Simulation summary

## BaRh2GeAs (Fmm2)
PBEsol+DMFT results
Sommerfeld constant: 5.825 mJ/(mol K²)

## Zr2Nb2B3 (C2/m, monoclinic)
PBEsol+DMFT results
Sommerfeld constant: 7.665 mJ/(mol K²)

## Ti3C2 (R-3c, rhombohedral)
PBEsol+DMFT results
Sommerfeld constant: 8.685 mJ/(mol K²)

## Ti4SnC2Se (P-6m2)
PBEsol+DMFT results
Sommerfeld constant: 9.344 mJ/(mol K²)